First-principles data

| crystal | space group | case | functional | remark | result | observed |
|---|---|---|---|---|---|---|
| V2B3 | Cmcm | at 600 K | r²SCAN | metallic, and in good metals electrons carry most of the heat; by r2SCAN, their part is 56 W/(m K) at 300 K; the lattice part leaves out scattering by electrons, so may be too high | lattice contribution to the thermal conductivity parallel to a 41 W/m·K; LTC along the b-axis 28 W/m·K; c-axis phonon thermal conductivity kph 48 W/m·K | - |
| Ca₃MoN₄ | Pmn2₁, no. 31 | at 600 K | r²SCAN | - | lattice contribution to the thermal conductivity parallel to a 4.9 W/m·K; LTC along the b-axis 3.6 W/m·K; c-axis phonon thermal conductivity kph 6.5 W/m·K | - |
| BaTi₄O₉ | Pmmn, no. 59 | at 300 K | r²SCAN | - | lattice thermal conductivity 2.4 W/m·K; monoisotopic lattice thermal conductivity 2.4 W/m·K; lattice thermal conductivity κL for 100 nm grains 2.2 W/m·K; lattice thermal diffusivity αL 0.95 mm²/s; CV per unit volume 2.52 MJ/(m³ K); heat-capacity-weighted anharmonic linewidth-to-frequency ratio in percent 4.0 | thermal conductivity = 0.02 W/(cm K) (ceramic, 298 K) |
| BaCoNb2O8 | P-1 | at 300 K | r²SCAN+U | - | lattice contribution to the thermal conductivity parallel to a 1.6 W/m·K; LTC along the b-axis 2.3 W/m·K; c-axis phonon thermal conductivity kph 1.4 W/m·K | - |